Formula; Symmetry; System; Method; Remark; Result
Th2SiH2S; P-3m1; -; HSE06; -; calculated energy band gap 0.49 eV
CrPd2Au; P4/mmm; -; r2SCAN; -; calculated band gap with SOC 0.00 eV
CdTe (110) [F-43m]/BP (110) [F-43m] heterojunction; -; -; r²SCAN+rVV10 with HSE06 band edges; -; "valence band offset (CdTe relative to BP) -0.282 eV; conduction band offset (CdTe relative to BP) -0.941 eV"
WMoSSe3; P21/m; sheet, 2 layers; r²SCAN+D3(BJ); -; cleavage energy 0.47 J m-2
LiAsO3; C2/c; -; HSE06; -; calculated energy band gap 5.31 eV
CdMnGa4S8; P-4; -; HSE06; -; calculated lowest direct bandgap 3.36 eV
Na3BP2; P2_1/c; Be_{B}, growth conditions giving the lowest defect formation energy; r²SCAN with HSE06 band edges; further charges may be stable; "ΔE_f(q = 0) with the Fermi energy at the VBM 1.21 eV; ΔE_f(q = -1) with the Fermi energy at the VBM 1.94 eV"
Ag2AlTe3; Cc; -; r²SCAN+rVV10; without LO-TO splitting; ω_max(Γ) 314 cm^-1
Sr4AlTaO8; Cmmm; -; r2SCAN; -; "B/G ratio 1.72; v_l 6.38 km s⁻¹; shear wave velocity 3.65 km s⁻¹; mean sound speed 4.06 km s⁻¹; Debye temperature 507 K; κ_L,min 1.3 W/(m K)"
Nd3Ni3Sb4; I-43d; -; RPBE; -; "RPBE adsorption energy of H -0.47 eV; RPBE adsorption energy of N 0.32 eV; RPBE adsorption energy difference E_ads(H) − E_ads(N) -0.79 eV"
crystalline Ta3Lu deposited on a-Al2O3, interfacial oxygen 7 nm⁻²; -; -; r²SCAN with HSE06 band edges; "a learned potential made the glass; doubtful"; Schottky barrier Φ_p 4.851 eV
BaPdTe2; I-4m2; -; PBEsol; -; "lowest Γ-point phonon frequency excluding acoustic modes (imaginary reported as negative) 40.35 cm^-1; basal-plane ρ_e-ph at 300 K 91.68 micro-ohm cm; c-axis electron-phonon resistivity at 300 K 111.2 micro-ohm cm; electron-phonon coupling constant λ 0.872; average distance an electron travels between collisions at 300 K 3.502 nm"
dicalcium stannate; Pbam; at a temperature of 600 K; r2SCAN; -; "phonon thermal conductivity along the a axis 4.2 W/(m K); lattice thermal conductivity along the b axis 4.3 W/(m K); lattice part of the thermal conductivity along c 7.9 W/(m K)"
beta-tellurium(VI) oxide; -; -; r2SCAN; -; "Te-site V_zz -2.39 ×10²¹ V/m²; Te-site field-gradient asymmetry parameter 0.00; O-site V_zz 16.5 ×10²¹ V/m²; O-site field-gradient asymmetry parameter 0.52; magnitude of C_Q(O) 10.2 MHz; frequency of the uppermost O NQR line 2.93 MHz"
Rb2CaSe2; Ibam; -; HSE06; -; calculated energy band gap 3.10 eV
Ba6SrZr(BO3)6; R-3; at a temperature of 300 K; r2SCAN; -; "third-order force as a percentage of the second-order force for classical thermal displacements 14; percentage share of four-phonon interactions in the scattering of heat-conducting phonons 9; percentage contribution of tunneling to thermal conductivity 22"
Ga5N2P2As; Imm2; ε_[010] = -2%, uniaxial; r2SCAN; doubtful; m_h* (harmonic average over directions) 0.218 m0
Ba4Sm2Cu5SbO14; P4/mbm; interstitial O; r2SCAN; 4f moments left out; "O binding energy (one added atom) 1.15 eV; volume change on inserting one O atom -0.1 Å3; M_tot(host cell + one O atom) − M_tot(host cell) 0.00 μB; magnitude of the relaxation volume of a single O interstitial 0.1 Å3"
In7GaO12; C2/c; -; r2SCAN; -; "root-mean-square displacement of In along one axis at 0 K 0.032 angstrom; root-mean-square displacement of Ga along one axis at 0 K 0.037 angstrom; root-mean-square displacement of O along one axis at 0 K 0.053 angstrom"
InAs–AlGaSb (37.5% Al) heterointerface on a (001) InAs substrate; -; -; HSE06 + SOC; -; "conduction band offset (Al0.375Ga0.625Sb relative to InAs) 1.223 eV; valence band offset (InAs relative to Al0.375Ga0.625Sb) -0.458 eV; calculated energy gap of InAs 0.300 eV; calculated energy gap of Al0.375Ga0.625Sb 1.064 eV"
corundum-type diindium trisulfide; -; -; r2SCAN; -; energy offset between the first and second valence bands 0.07 eV
Sm2SnS5; Pbam; -; r2SCAN; without LO-TO splitting; ω_max(Γ) 341 cm^-1
LaRh2Sn2; P4/nmm; -; r2SCAN; -; ΔE_f -0.81 eV per atom
Na2AgP2O7; C2/c; -; r2SCAN; -; "maximum sphere-projected spin moment 0.47 μB; average spin splitting in the highest 1 eV of occupied states 0.016 eV; mean spin-splitting energy over the first 1 eV of the unoccupied bands 0.011 eV; altermagnetic stabilisation energy, min E_other − min E_AM -0.1 meV per magnetic atom"